Calculated properties

optB88-vdW run on BiCdBaK2Sb in I212121, No. 24 finished: unit cell volume (24 atoms) = 988.3 Å³
DFT-r2SCAN run on Tb2Al3C3H2 in R3m finished: conventional cell volume (hexagonal axes) = 366.0 Å³, number of formula units Z = 3, volume per atom = 12.20 Å³
r2SCAN0 run on BaBe2Si2O7 in Pmn21 finished: volume of the conventional unit cell = 263.8 Å³, number of atoms in the cell = 24
DFT-r2SCAN run on Rh6MgSb4 in P-6m2, No. 187 finished: volume of the conventional unit cell = 195.4 Å³, number of formula units Z = 1, volume per atom = 17.76 Å³
optB86b-vdW run on Pd2ZrIn in Fm-3m finished: conventional cell volume (16 atoms) = 284.2 Å³
EAM (force field) run on AlCuTi2 in Pmmm, No. 47 (remark: doubtful: it relaxed to a cell whose proportions differ from the given one's by over 8%) finished: unit cell volume = 64.22 Å³, number of atoms in the cell = 4, volume per atom = 16.06 Å³
DFT-r2SCAN run on WLuO4 in Cmmm, No. 65 finished: cell volume V = 150.4 Å³, number of formula units Z = 2, volume per atom = 12.53 Å³
DFT-HSE06 run on LiCs2PO4 in Cmc21, No. 36 finished: cell volume = 580.2 Å³, number of atoms in the cell = 32
revPBE run on ScInN2 in R-3m finished: unit cell volume (hexagonal axes, 12 atoms) = 148.6 Å³
DFT-r2SCAN run on HfTiNi in Fmmm finished: unit cell volume = 388.8 Å³, number of formula units Z = 8
r2SCAN+rVV10 run on Tl3LaY2Te6 in C2/m finished: unit cell volume = 844.3 Å³, number of atoms in the cell = 24
DFT-PBEsol run on In3GaPAs3 in Pmm2, No. 25 finished: cell volume V = 208.0 Å³, number of formula units Z = 1